DFT results

hexagonal AuZn5 in No. 189, -1.5% biaxial strain parallel to (0001) by PBEsol -> lowest zone-centre optic mode frequency (negative when imaginary) 77.12 cm^-1
triclinic CsB3S5 in No. 1 by PET-OMat-S (machine-learned potential) -> lowest zone-centre optic mode frequency (negative when imaginary) 48.81 cm^-1
trigonal PtHgS2 in No. 156 by PBEsol -> lowest zone-centre optic mode frequency (negative when imaginary) 18.72 cm^-1
tetragonal Sc4SiSe3 in No. 139, -2% [100] uniaxial strain by PBEsol -> lowest zone-centre optic mode frequency (negative when imaginary) 93.77 cm^-1
tetragonal Co2STe in No. 115 by r2SCAN -> lowest zone-centre optic mode frequency (negative when imaginary) 87.76 cm^-1
cubic ZnAgRhH6 in No. 216 by PBEsol -> lowest zone-centre optic mode frequency (negative when imaginary) -503.9 cm^-1, mean electronic dielectric constant ε_∞ 8.228, isotropically averaged refractive index n(λ → ∞) 2.869, optical birefringence (extraordinary minus ordinary) 0.000
Mn3STe2 in P3m1 by MACE-MPA-0 (machine-learned potential) -> lowest zone-centre optic mode frequency (negative when imaginary) 21.82 cm^-1
monoclinic Ta4NbW in No. 12, +0.8% biaxial strain parallel to (010) by PET-OMAD-S (machine-learned potential) -> lowest zone-centre optic mode frequency (negative when imaginary) 94.92 cm^-1